Simulation summary

When hexagonal YTiPt4Al2 (P-6m2) is calculated with PET-OMat-S (machine-learned potential), the min. optical phonon freq. at Γ (imag. as negative) is 51.96 cm^-1.
When Se vacancy in Rb2AgAs3Se6 (P21/c) (site 4e at 0.25 0.58 0.96) is calculated with DD-RSH-CAM (remark: further charges may be stable), the (2+/0) CTL above the VBM is 0.65 eV and the (2+/0) CTL below the CBM is 1.98 eV.
We ran r2SCAN and HSE06 on monoclinic Cu2VO3(AsO4) (Cm) and found that its elastic stiffness C11 is 37.3 GPa, its elastic stiffness C12 is 36.0 GPa, its elastic stiffness C13 is 56.3 GPa, its elastic stiffness C22 is 201 GPa, its elastic stiffness C23 is 103 GPa and its elastic stiffness C33 is 179 GPa.
When BaMn3Fe3O11 (Cmcm) is calculated with r2SCAN+U, the valence band effective density of states N_v at 300 K is 1.7e+20 cm⁻³, the separation of the two highest valence bands in the VBM spin channel is 0.00 eV and the energy separation between the spin-up and spin-down valence-band maxima is 1.02 eV.
When tetragonal La4Cu3Bi8 (P-4m2) is calculated with DFT (r2SCAN), the V/N is 28.4 Å³/atom.
When a film of cubic Nb3Sn(110) on orthorhombic Ca2Ga2O5(010) is calculated with r2SCAN+rVV10 with HSE06 band edges (remark: this method failed a lab check: a barrier's change between two metals on one substrate), the electron Schottky barrier is 1.10 eV and the hole Schottky barrier is 2.91 eV.
When hexagonal Gd3(SeO3)4F (P63mc) is calculated with DFT (r2SCAN), the average Bader volume per Gd atom is 13.8 Å3, the average Bader volume per Se atom is 18.2 Å3, the average Bader volume per O atom is 14.8 Å3 and the average Bader volume per F atom is 12.7 Å3.
We ran DFT (r2SCAN) on cubic K2BiPaO6 (F-43m) and found that its net magnetic moment μ is 0.00 μ_B/atom.